DFT results

| Crystal | Space group | Method | Result |
|---|---|---|---|
| δ-FeAl3Si2 | No. 60 | r²SCAN | specific heat at 300 K 0.684 J/(g K); electrons part of heat capacity 1.2 J/(mol K) |
| triclinic ordered Hf0.875Ti0.125O2 | No. 1 | a learned potential, quasi-harmonic to first order, at constant pressure, without any electrons' part, on a structure that the potential relaxed and DFT didn't | heat capacity at constant pressure at 300 K by a learned potential 56.4 J/(mol K) |